Calculated properties

We ran r2SCAN on VRu6Ga5 (Immm) and found that its Re(ε) at 633 nm is 6.3 and its imaginary permittivity ε″ at 633 nm is 21.